r2SCAN meta-GGA gives Ba2Pd6CuGe (C2/m) a mean atomic volume of 21.4 A^3/atom.
r2SCAN meta-GGA predicts that tetragonal PbTiO3 (P4mm) (+2.4% shear strain between [100] and [001]) has an average nearest-neighbour interatomic distance of 1.987 Å, a shortest bond length from O to its first coordination sphere of 1.762 Å and a longest center-to-vertex distance in the O coordination polyhedron of 2.001 Å.
GW (G0W0@HSE06) predicts that WZ AlAs (+2.4% strain along [0001], no Poisson relaxation) has a calculated band gap Eg of 2.55 eV. In experiments on unstrained AlAs (cubic, F-43m), the band gap is 2.16 eV (indirect).
r2SCAN meta-GGA predicts that Ti5MoZn4 (P4/mmm) has a magnetization M of 0.00 Bohr magnetons per atom.
r2SCAN+rVV10 predicts that tetragonal InGaP2(001) [zincblende (100)]/emplectite BiCuS2(001) has a separation work of 0.766 J/m2, a closest atomic contact across the interface of 2.22 Å and an interface dipole Δ of -0.108 eV.
DFT-LDA gives LaAl (Pm-3m) a mean atomic volume of 25.8 A^3/atom.
r2SCAN meta-GGA gives the (110) surface of Hf2NbSi2 (P4/mbm) (ending in half a plane of Si over Hf2Si2) a work function of 4.72 eV.
PET-MAD-S 1.6 (machine-learned potential) predicts that Cd4PbS5 (R3m) has a mean atomic volume of 27.1 A^3/atom.
r2SCAN meta-GGA predicts that V8C3N2 (C2/m) has a second-order elastic constant C11 of 452 GPa, a second-order elastic constant C12 of 114 GPa, a second-order elastic constant C13 of 150 GPa, a second-order elastic constant C22 of 442 GPa, a second-order elastic constant C23 of 157 GPa and a second-order elastic constant C33 of 417 GPa.
DFT-LDA predicts that D022 NbAl3 (I4/mmm) has an electronic density of states near the Fermi level (within about 0.4 eV) of 0.173 states/eV per atom.
PBEsol+SOC predicts that CeP5 (P21/m) has a magnetization M of 0.01 Bohr magnetons per atom.
r2SCAN meta-GGA predicts that SrCaZn (P4/nmm) has a second-order elastic constant C11 of 45.5 GPa, a second-order elastic constant C12 of 10.5 GPa, a second-order elastic constant C13 of 12.9 GPa, a second-order elastic constant C33 of 37.0 GPa, a second-order elastic constant C44 of 11.9 GPa and a second-order elastic constant C66 of 17.6 GPa.